Calculated properties

r²SCAN run on TiNiCo6 [P4/mmm], P4/mmm order with 33% unlike pairs (remark: doubtful) finished: electronic DOS in a window of about ±0.4 eV centered on the Fermi energy = 0.856 states/eV per atom, degree of spin polarisation around EF = -79.24 %, largest atomic spin magnetic moment = 1.762 μ_B
r2SCAN+rVV10 with HSE06 band edges run on Fddd RuAl2(111) on Pnma CaH2(011) finished: valence band lineup (film measured from the substrate) = 3.28 eV, conduction band lineup (film measured from the substrate) = -0.256 eV
GGA-PBEsol run on Zn4Cd2S5Se [#160] finished: lowest zone-centre optic mode frequency (negative when imaginary) = 29.35 cm-1
r2SCAN+rVV10 shifted to the HSE06 gap run on C6H4F3N [#19] finished: refractive index for 589 nm light polarised parallel to the a-axis = 1.55, index of refraction along b at a wavelength of 589 nm = 1.76, real part of the refractive index for E ∥ c at 589 nm = 1.90
r2SCAN+rVV10 run on AgIn2AsTe2 [I-4m2] finished: formation energy per atom = -0.33 eV atom⁻¹
r2SCAN+rVV10 run on ThP (100) [Fm-3m]/Ti5Si3 (10-10) [P63/mcm] finished: work of separation W_sep = 2.94 J m⁻², shortest interfacial contact distance = 2.43 Å, contact potential across the interface = -0.766 eV
r²SCAN run on L10 iron palladium [#123] finished: thermal expansion coefficient along the a axis at 300 K = 26.0 ppm/°C, αb (300 K) = 26.0 ppm/°C, c-axis CTE at 300 K = -8.9 ppm/°C
HSE run on MnCsPO4 [#33] finished: largest absolute integrated magnetization in any Mn atomic sphere = 4.06 μ_B